Simulation summary

chalcopyrite MgGeP2(001)/rhombohedral BaTiO3(11-20) stack by r²SCAN+rVV10 => shortest distance across 1.80 Å
bcc V(110)/SiO2(110) (I-42d) stack by r²SCAN+rVV10 => shortest distance across 1.98 Å
Fm-3m Cu(100) on P-1 HfZrO4(001) [baddeleyite (001)] by r²SCAN+rVV10 => shortest distance across 2.02 Å, interface dipole 0.293 eV
monoclinic MoO2(010)/cubic HfO2(111) stack, fit 2 by r²SCAN+rVV10 => shortest distance across 1.80 Å, interface dipole 1.51 eV
trigonal Ta2C(0001)/tetragonal AgInS2(110) stack by r²SCAN+rVV10 => shortest distance across 2.45 Å, interface dipole 0.26 eV
P21/m HfS3(001) on Fd-3m C(100), fit 3 by r²SCAN+rVV10 => shortest distance across 1.80 Å, interface dipole -0.299 eV
orthorhombic CrB(010)/rhombohedral CuGaO2(01-12) stack by r²SCAN+rVV10 => shortest distance across 1.97 Å, interface dipole -0.0341 eV
P6/mmm ZrB2(10-11) on I41md NbAs(001) by r²SCAN+rVV10 => shortest distance across 2.16 Å
rock-salt PaAs(100)/orthorhombic ZrGe2(010) stack by r²SCAN+rVV10 => shortest distance across 2.82 Å
α-Pt2Si(101)/cubic AlP(110) stack by r²SCAN+rVV10 => shortest distance across 2.32 Å, interface dipole 0.08 eV
fcc Au(111)/hexagonal MoSe2(0001) stack by r²SCAN+rVV10 => shortest distance across 2.84 Å, interface dipole 0.719 eV
hexagonal Hf(0001)/trigonal SnSe2(0001) stack by r²SCAN+rVV10 => shortest distance across 2.52 Å, interface dipole -0.94 eV